{"compound": "monoclinic Cs2K2Cd4AsP3", "space_group": "Cm", "method": "GGA-PBEsol", "unit cell volume [Å³]": 716.9, "number of formula units Z": 2}
{"compound": "rhombohedral Ga4AlN2P3", "space_group": "R3m", "method": "HSE06", "unit cell volume (hexagonal axes, 30 atoms) [Å³]": 496.5, "volume per atom [Å³]": 16.55}
{"compound": "rhombohedral PbZn3STe3", "space_group": "R3m", "method": "r2SCAN+SOC", "unit-cell volume (hexagonal axes, Z = 3) [Å³]": 711.9}
{"compound": "rhombohedral Zn6SSe5", "space_group": "R3", "method": "r2SCAN+D3(BJ)", "unit cell volume (hexagonal axes) [Å³]": 786.0, "number of formula units Z": 3, "volume per atom [Å³]": 21.83}
{"compound": "orthorhombic Ru2Co2NiRh", "space_group": "Pmm2", "method": "MACE-MPA-0 (machine-learned potential)", "unit cell volume (6 atoms) [Å³]": 76.34, "volume per atom [Å³]": 12.72}
{"compound": "monoclinic GaBNP", "space_group": "C2/m", "method": "rVV10", "volume of the conventional unit cell (16 atoms) [Å³]": 229.8}
{"compound": "tetragonal BeCd3Se4", "space_group": "I-42m", "method": "SCAN0", "unit cell volume [Å³]": 398.3, "number of formula units Z": 2}
{"compound": "tetragonal CuAg8", "space_group": "I4/mmm", "method": "GGA-PBEsol", "volume of the conventional unit cell (18 atoms) [Å³]": 290.0}
{"compound": "monoclinic SrBiSe3", "space_group": "C2/m", "method": "LDA", "unit-cell volume (Z = 4) [Å³]": 627.8}
{"compound": "tetragonal CsKMg2As2", "space_group": "P4mm", "method": "PET-OMat-S+D3(BJ) (machine-learned potential)", "unit-cell volume [Å³]": 170.4, "number of formula units Z": 1}
{"compound": "tetragonal Hg4CdF10", "space_group": "I4/m", "method": "r²SCAN", "cell volume [Å³]": 419.7, "number of formula units Z": 2}
{"compound": "tetragonal ScTiCo4Al2", "space_group": "P4/mmm", "method": "r²SCAN", "conventional cell volume (8 atoms) [Å³]": 102.2}